La2AuGe (P2_1/m) by r²SCAN -> resistivity times mean free path along worst axis 47.2 ×10⁻¹⁶ Ω m², spin polarisation of current 8 %
UCo4B (P6/mmm) by r²SCAN -> resistivity times mean free path along worst axis 13.8 ×10⁻¹⁶ Ω m², spin polarisation of current 40 %
LaCuZn (C2/m) by r²SCAN -> resistivity times mean free path along worst axis 22.9 ×10⁻¹⁶ Ω m²
La6IrIn3 (Pnnm) by r²SCAN -> resistivity times mean free path along worst axis 40.9 ×10⁻¹⁶ Ω m²
La2Ni2Sn3 (Cmcm) by r²SCAN -> resistivity times mean free path along worst axis 52.5 ×10⁻¹⁶ Ω m²
Ba3In3Ga (C2/m) by r²SCAN -> resistivity times mean free path along worst axis 167 ×10⁻¹⁶ Ω m²
YRhPt (Imma) by r²SCAN -> resistivity times mean free path along worst axis 13.7 ×10⁻¹⁶ Ω m²
ZrCo5Ga7 (Imm2) by r²SCAN -> resistivity times mean free path along worst axis 29.8 ×10⁻¹⁶ Ω m², spin polarisation of current 47 %
Ca6Rh2Au (Immm) by r²SCAN -> resistivity times mean free path along worst axis 37.8 ×10⁻¹⁶ Ω m², spin polarisation of current 13 %
ScTiC2 (P6_3/mmc) by r²SCAN -> resistivity times mean free path along worst axis 18.1 ×10⁻¹⁶ Ω m²
Y6Rh5In (Immm) by r²SCAN -> resistivity times mean free path along worst axis 14.5 ×10⁻¹⁶ Ω m²
Nb7Mo5 (Cmmm) by r²SCAN -> resistivity times mean free path along worst axis 9.15 ×10⁻¹⁶ Ω m²